Simulation summary

crystal; space group; method; remark; result
hexagonal Li2AlO2F; P63/mmc; DFT (r2SCAN); -; conventional cell volume (Z = 2) 96.12 Å³
Sc3BPb; Pm-3m; BLYP; -; "unit-cell volume 106.6 Å³; number of atoms in the cell 5"
rhombohedral LaYSc2O6; R32; DFT (PBE); -; "unit cell volume (hexagonal axes, 30 atoms) 395.0 Å³; volume per atom 13.17 Å³"
tetragonal TiMoN; I-4m2; PET-OMAD-S (machine-learned potential); -; "volume of the unit cell 140.0 Å³; number of atoms in the cell 12"
orthorhombic AgBiO2; Pmc21; DFT (PBE); -; volume of the conventional unit cell (Z = 2) 134.6 Å³
trigonal CaCu2SnS4; P3121; hybrid DFT (HSE06); -; cell volume (Z = 3) 521.8 Å³
orthorhombic PdNiGe2; Pmn21; DFT (PBE); -; "volume of the conventional unit cell 122.0 Å³; number of formula units Z 2"
SrCaAuAs; F-43m; N12-SX; -; "cell volume V (16 atoms) 411.2 Å³; volume per atom 25.70 Å³"
tetragonal SrNi2Ga2; P4/nmm; DFT (PBEsol); -; cell volume V (Z = 2) 172.3 Å³
monoclinic ZrWSe4; Cm; GFN1-xTB (tight binding); doubtful: it relaxed to a cell whose proportions differ from the given one's by over 8%; "unit-cell volume 253.0 Å³; number of atoms in the cell 12; volume per atom 21.09 Å³"
coloradoite (HgTe); -; DFT (r2SCAN); -; conventional cell volume (8 atoms) 284.7 Å³
monoclinic BaNd2Ti3O10; P21/m; r²SCAN+D3; it relaxed far from the starting structure; "volume of the conventional unit cell 832.6 Å³; number of atoms in the cell 64"
Na3CuOTe; I4mm; DFT (r2SCAN); -; "volume of the unit cell 285.7 Å³; number of atoms in the cell 12"
TeSe3O; P1; r²SCAN+rVV10; -; "volume of the unit cell 255.6 Å³; number of formula units Z 2"
tetragonal SrPtAl6; P4/mmm; hybrid DFT (HSE06); -; "unit cell volume 159.4 Å³; number of formula units Z 1"
hexagonal Pr3Ga3Ge2O10S3; P-62c; rVV10; -; "volume of the unit cell 675.4 Å³; number of formula units Z 2"
hexagonal SrAg3Ga2; P6/mmm; SCAN; -; "cell volume 122.8 Å³; number of atoms in the cell 6"
rhombohedral Ba2BN2Cl; R-3m; SG4; -; cell volume (hexagonal axes, Z = 3) 425.5 Å³
tetragonal Li3SbTe4; I-42m; PET-MAD-S 1.6 (machine-learned potential); -; "volume of the conventional unit cell 511.8 Å³; number of formula units Z 2; volume per atom 31.99 Å³"
rhombohedral TlBiTe2; R-3m; DFT (PBEsol); -; unit-cell volume (hexagonal axes, Z = 3) 405.2 Å³
Mo3B4; Immm; r²SCAN+D3(BJ)-ATM; -; cell volume V (Z = 2) 133.6 Å³
tetragonal Rb2CoV2O7; P-421m; r²SCAN+U; -; volume of the unit cell (Z = 2) 427.4 Å³
orthorhombic TaMoIr2Si2; Pmc21; DFT (r2SCAN); doubtful; "unit-cell volume 173.8 Å³; number of atoms in the cell 12"
trigonal Sn3S2Se4; P3m1; rev-vdW-DF2; -; "unit-cell volume 226.6 Å³; number of formula units Z 1"